Calculated properties

- LaNi9Ge4 (space group I4/mcm): r2SCAN real part of the dielectric constant at a wavelength of 633 nm -2.7, imaginary part of the dielectric function at 633 nm 17
- Au3GaAl2 (space group P21/m): r2SCAN real part of the dielectric constant at a wavelength of 633 nm -4.2, imaginary part of the dielectric function at 633 nm 27
- LaSiP (space group Cmcm, no. 63): r2SCAN real part of the dielectric constant at a wavelength of 633 nm 9.2, imaginary part of the dielectric function at 633 nm 7.6
- Ca2AgAuP2 (space group P-6m2): r2SCAN real part of the dielectric constant at a wavelength of 633 nm 20, imaginary part of the dielectric function at 633 nm 5.3
- La3Pt13B2 (space group P6/mmm, no. 191): r2SCAN real part of the dielectric constant at a wavelength of 633 nm -3.5, imaginary part of the dielectric function at 633 nm 24
- Cu15Si4-type Li15Ge4: r2SCAN real part of the dielectric constant at a wavelength of 633 nm 6.0, imaginary part of the dielectric function at 633 nm 12
- RhIr2Zn (space group C2/m, no. 12): r2SCAN real part of the dielectric constant at a wavelength of 633 nm -19, imaginary part of the dielectric function at 633 nm 30
- MgZn2-type CaAl2: r2SCAN real part of the dielectric constant at a wavelength of 633 nm -3.2, imaginary part of the dielectric function at 633 nm 16
- Zr3Au2Zn9 (space group Immm, no. 71): r2SCAN real part of the dielectric constant at a wavelength of 633 nm -3.4, imaginary part of the dielectric function at 633 nm 20
- TaMo (space group P4/nmm, no. 129): r2SCAN real part of the dielectric constant at a wavelength of 633 nm 0.65, imaginary part of the dielectric function at 633 nm 26
- La2AuZn (space group Fm-3m): r2SCAN real part of the dielectric constant at a wavelength of 633 nm -4.0, imaginary part of the dielectric function at 633 nm 18
- CaCuAgGe2 (space group I-4m2): r2SCAN real part of the dielectric constant at a wavelength of 633 nm 1.9, imaginary part of the dielectric function at 633 nm 8.9